First-principles data

| Compound | Symmetry | Method | Wavelength of the reflectance dip [nm] | Reflectance at the local minimum of the reflection spectrum [%] |
|---|---|---|---|---|
| HfTi2N3 | Immm | r2SCAN meta-GGA | 420 | 13 |
| Ru5Si3 | Pbam | r2SCAN meta-GGA | 560 | 53 |